PBEsol, for the best-conducting or the mean polarisation predicts that tetragonal CaTl$_2$Pb (I4/mmm, No. 139) (wavelength: 532, thickness: 10) has an energy of the lowest plasmon for the best-conducting or the mean polarisation of 10.20 eV.
r2SCAN+rVV10, for the best-conducting or the mean polarisation predicts that tetragonal KMg$_2$InP (P4/nmm, No. 129) has an energy of the lowest plasmon for the best-conducting or the mean polarisation of 11.81 eV.
PBEsol, for the best-conducting or the mean polarisation gives cubic SrMg$_2$Cd (Fm$\bar{3}$m, No. 225) (wavelength: 633, thickness: 10) an energy of the lowest plasmon for the best-conducting or the mean polarisation of 9.69 eV.
r2SCAN, for the best-conducting or the mean polarisation gives tetragonal NaNb$_4$O$_6$ (P4/mmm, No. 123) an energy of the lowest plasmon for the best-conducting or the mean polarisation of 12.72 eV.
PBE, for the best-conducting or the mean polarisation gives tetragonal Cu$_2$BeZn (P4/mmm, No. 123) (wavelength: 800, thickness: 10) an energy of the lowest plasmon for the best-conducting or the mean polarisation of 14.65 eV.
r2SCAN, for the best-conducting or the mean polarisation gives cubic CuBe$_2$ (Fd$\bar{3}$m, No. 227) an energy of the lowest plasmon for the best-conducting or the mean polarisation of 19.23 eV.
PBEsol, for the best-conducting or the mean polarisation predicts that cubic LiPdCd$_2$ (Fm$\bar{3}$m, No. 225) (wavelength: 633, thickness: 10) (remark: above a zero of ε1 at 5.44 eV that is too damped to count) has an energy of the lowest plasmon for the best-conducting or the mean polarisation of 10.62 eV.
r2SCAN, for the best-conducting or the mean polarisation predicts that tetragonal Nb$_4$FeSi (P4/mcc, No. 124) (wavelength: 633, thickness: 200) (remark: above a zero of ε1 at 0.55 eV that is too damped to count) has an energy of the lowest plasmon for the best-conducting or the mean polarisation of 21.05 eV.